[r²SCAN+rVV10] tetragonal BaSrTi2O6 (110) [perovskite (100)]/rhombohedral TlBiS2 (01-12): work of separation = 0.87 J/m², shortest distance across = 2.47 Å, interface dipole = -0.51 eV
[r²SCAN+rVV10] Fm-3m GeTe(100) on I-43d Th3P4(100): work of separation = 0.94 J/m², shortest distance across = 2.42 Å, interface dipole = 0.66 eV
[r²SCAN+rVV10] cubic BaF2 (110)/cubic SiGe (110), lattice match 2: work of separation = 0.531 J/m², shortest distance across = 1.66 Å, interface dipole = -1.78 eV
[r²SCAN+rVV10] tetragonal SrTiN2 (001)/orthorhombic SrSnO3 (010): work of separation = 3.36 J/m², shortest distance across = 2.13 Å, interface dipole = -1.72 eV
[r²SCAN+rVV10] cubic AgSbF6 (110)/palmierite-type Ba3V2O8 (01-12): work of separation = 0.64 J/m², shortest distance across = 2.12 Å, interface dipole = 1.57 eV
[r²SCAN+rVV10] trigonal MgBr2 (0001)/rhombohedral IrF3 (0001): work of separation = 0.249 J/m², shortest distance across = 2.51 Å, interface dipole = -2.18 eV
[r²SCAN+rVV10] tetragonal Ta2Ni (101)/hexagonal YSi2 (10-10): work of separation = 4.41 J/m², shortest distance across = 2.16 Å, contact potential = -0.17 eV
[r²SCAN+rVV10] Nb(110) on TiO2-ended BaTiO3(001) (cubic perovskite structure) (remark: this method failed a lab check: a work of adhesion's change between two substrates): work of separation = 3.13 J/m², work of adhesion (at most twice the metal's surface energy) = 3.13 J/m², contact angle = 75 degrees
[r²SCAN+rVV10] Im-3m Li(100) on Pm-3m SmRh(100), fit 4: work of separation = 2.59 J/m², shortest distance across = 2.71 Å, contact potential = -1.12 eV
[r²SCAN+rVV10] orthorhombic NiGe (001)/rhombohedral Al2O3 (01-12) (remark: this method failed a lab check: work of separation): work of separation = 0.90 J/m²
[r²SCAN+rVV10] R3m KNO3(11-20) on P63mc PbI2(0001): work of separation = 0.162 J/m², shortest distance across = 3.44 Å, interface dipole = 0.0456 eV
[r²SCAN+rVV10] monoclinic La2SiO5 (100)/monoclinic HfS3 (001): work of separation = 0.42 J/m², shortest distance across = 3.09 Å, interface dipole = -0.06 eV
[r²SCAN+rVV10] hexagonal NdGa2 (10-11)/hexagonal Ru (10-10): work of separation = 3.60 J/m², shortest distance across = 2.52 Å, contact potential = -0.981 eV
[r²SCAN+rVV10] As2S3 bilayer (space group No. 2): work of separation = 0.257 J/m², shear stiffness = 8.8 GPa/nm, gap between the layers' outermost nuclei = 2.406 Å
[r²SCAN+rVV10] P-6m2 TaN(11-20) on P42/n Nb3Si(110): work of separation = 4.45 J/m², shortest distance across = 2.29 Å, contact potential = 0.32 eV
[r²SCAN+rVV10] trigonal MgCl2 (0001)/tetragonal SnO2 (100): work of separation = 0.227 J/m², shortest distance across = 3.13 Å, interface dipole = -0.307 eV
[r²SCAN+rVV10] hexagonal AlN (0001)B/cubic GaN (111)A: work of separation = 6.22 J/m², shortest distance across = 1.92 Å, interface dipole = -1.05 eV
[r²SCAN+rVV10] Fm-3m Ar(111) on P-3m1 MgAl2C2(0001), fit 2: work of separation = 0.136 J/m², shortest distance across = 3.60 Å, interface dipole = -0.244 eV
[r²SCAN+rVV10] hexagonal Cr2AlC (0001)/hexagonal YCu5 (0001): work of separation = 4.34 J/m², shortest distance across = 2.50 Å, contact potential = 0.04 eV
[r²SCAN+rVV10] S-terminated Ti2SC (0001) (211 MAX structure)/Pd (111) interface (remark: this method failed its lab check): work of separation = 2.14 J/m², work of adhesion (at most twice the metal's surface energy) = 2.14 J/m², contact angle = 82 degrees
[r²SCAN+rVV10] antiferroelectric PbZrO3 (001)/tetragonal AgAlS2 (101): work of separation = 1.51 J/m², shortest distance across = 1.76 Å, interface dipole = -2.06 eV
[r²SCAN+rVV10] α-CaF2 (111)/hexagonal CuI (11-20): work of separation = 0.201 J/m², shortest distance across = 2.15 Å, interface dipole = -0.531 eV
[r²SCAN+rVV10] cubic MgSe (100)/tetragonal BaTiO3 (100): work of separation = 0.99 J/m², shortest distance across = 2.30 Å, interface dipole = 0.22 eV
[r²SCAN+rVV10] L12 Ni3Si (100)/WC-type ZrTe (10-10): work of separation = 2.17 J/m², shortest distance across = 2.36 Å, contact potential = 0.43 eV